Calculated properties

[DFT (r2SCAN)] orthorhombic La₃HfN₄ in Cmmm, orthorhombic: average Bader charge of La = 1.68 e, average Bader charge of Hf = 2.29 e, average Bader charge of N = -1.83 e
[PBEsol+DMFT at 600 K, paramagnetic] Sr2Ir3O8 in C2/m: DMFT mass renormalization = 1.59, γ_DMFT per f.u. = 52.2 mJ/(mol K²), instantaneous local moment from dynamical mean-field theory = 1.381 μB, long-time local moment from DMFT = 0.47 μB, paramagnetic DMFT band gap = 0.0 eV
[MACE-MPA-0 (machine-learned potential)] monoclinic Zr₂TiWSi₄ in Pm, monoclinic: mean atomic volume = 16.0 A^3/atom
[MGGAC] tetragonal V₅MnFe₄ in P4/mmm, tetragonal, biaxial ε∥ = -1.5%, (001) plane (remark: doubtful): net spin moment = 0.34 μB per atom
[hybrid DFT (HSE06)] tetragonal hafnium dioxide, Hf 4f7/2 core level: VBM-referenced binding energy (BE) = 13.54 eV
[hybrid DFT (HSE06)] orthorhombic Hf₂N₂S in Immm, orthorhombic: computed smallest valence-to-conduction band separation at the same k-point = 3.20 eV
[DFT (r2SCAN)] orthorhombic lithium metathiogermanate in Cmc2₁, orthorhombic: density-of-states mass of conduction electrons = 2.0 m0, effective conduction band density of states (300 K) = 7e+19 cm^-3, splitting between the lowest and second-lowest conduction bands = 0.19 eV, hole effective mass = 1.2 m0, density-of-states mass md* for holes = 2.1 m0, valence-band effective DOS at 300 K = 7.9e+19 cm^-3
[r²SCAN+rVV10] monoclinic Sn₆As₅ in C2/m, monoclinic: As 4p-band center vs. EF (occupied states) = -3.36 eV
[DD-RSH-CAM] MgZn2PBr3 in Pm: computed smallest direct gap = 3.835 eV
[r²SCAN+rVV10] rhombohedral Sb(SeO₃)₂ in R3, rhombohedral: (ρλ)_max (worst transport axis) = 210 ×10⁻¹⁶ Ω m²
[r²SCAN+rVV10] CeEuP2 in R-3m: interband ε2 averaged over 800–2500 nm = 11
[HSE06 + SOC] orthorhombic HgCd₂SeS₂ in Cmc2₁, orthorhombic, hole transport: thermopower S with 1e+18 carriers/cm³ at 600 K = 632 μV K⁻¹, thermopower S with 1e+19 carriers/cm³ at 600 K = 435 μV K⁻¹, thermopower S with 1e+20 carriers/cm³ at 600 K = 246 μV K⁻¹, thermopower S with 1e+21 carriers/cm³ at 600 K = 104 μV K⁻¹